According to r²SCAN, iron lead germanide (Fe3PbGe2) (space group Cmmm) has a magnetic moment of 0.0 μ_B/atom.
At the r2SCAN+D3(BJ) level, ClBr (space group P2_1/c) shows a crystallographic density Dx of 3.005 g/cm3, an average nearest-neighbor distance of 2.170 Å, an a-axis lattice constant of 9.174 Å, a b-axis length of 3.944 Å, a unit-cell edge length c of 7.355 Å and a β (conventional cell) of 106.6 degrees.
At the r2SCAN+U level, copper magnesium iron oxide (Cu3MgFe2O8) (space group R-3m) shows a ΔHf of -1.3 eV/atom.
According to r2SCAN+rVV10, rubidium sulfide (Rb2S3) (space group Cmc2_1) (remark: without LO-TO splitting) has an ω_max(Γ) of 463 cm⁻¹.
According to r2SCAN+U+rVV10, GeV2I6 (space group C2/m) has an absolute local spin moment on V including SOC of 2.71 μ_B and a net spin moment μS from a spin-orbit calculation of 6.00 μB per formula unit.
According to HSE06 with spin–orbit coupling, ZnCaSbF (space group P4/nmm) has a relaxation-time-normalized electrical conductivity of the undoped crystal parallel to the a axis at 600 K of 0.0070 ×10¹⁸ per Ω m s and a relaxation-time-normalized electrical conductivity of the undoped crystal parallel to the a axis at 900 K of 0.15 ×10¹⁸ per Ω m s.
At the r2SCAN+U level, sodium plutonium chloride (NaPu4Cl10) (space group I4/m) shows an absolute local spin moment on Pu including SOC of 5.24 μ_B and a net spin moment μS from a spin-orbit calculation of 22.49 μB per formula unit.
According to GGA-PBEsol, tantalum vanadium iridium oxide (TaVIr2O8) (space group Immm) has a DOS near EF (about ±0.4 eV) of 0.396 states/eV per atom, a spin polarization near the Fermi level of 29.00 % and a largest single-site spin moment (m_max) of 0.851 μ_B.